Simulation summary

Calculations on WO(AsO4) [C2/c] with r2SCAN+U (remark: Some of its fitted couplings may be false, so none of these values can be relied on) yield a paramagnetic Curie–Weiss temperature of -5.4 K.
Calculations on Cs2SnBrI3 [Immm] with r2SCAN+D3(BJ)-ATM yield a lowest ω_opt(Γ) (< 0 if imaginary) of 21.04 cm⁻¹.